Simulation summary

rhombohedral CuScO₂, p-type conduction by HSE06 + SOC -> highest power factor over relaxation time (300 K) 46 ×10¹⁰ W/(m K² s), highest power factor over relaxation time (600 K) 74 ×10¹⁰ W/(m K² s), highest power factor over relaxation time (900 K) 90 ×10¹⁰ W/(m K² s)
Mg2TiO4 in P4122 by r²SCAN -> powder d 0.00 pm/V, largest d with pump and harmonic polarised alike 0.00 pm/V
Cu4 La1 P3 in P4/nmm by r²SCAN -> highest phonon energy 46 meV
Hf2 S10 Sn1 Ti2, Cl_S defect (next to 1 Sn and 2 Ti) in a sheet, 1 in 30 by HSE06 -> theoretical gap between filled and empty levels 0.000 eV
Cd3 O4 Zn1 in Pmn2₁ by r2SCAN+rVV10 -> formation energy -1.31 eV/atom
Br2 Cs2 I4 Na1 Rh1 in C2/m, on the lattice of Rb2NaRhI4Br2 by HSE06 -> theoretical band gap 2.24 eV
InIBr2 in C2/m by r2SCAN+rVV10 -> formation energy -0.88 eV/atom
Cd1 Cu2 S1 Se3 Si1 in Cm, +0.8% uniaxial strain along [100] by TM -> volume 21.2 Å³/atom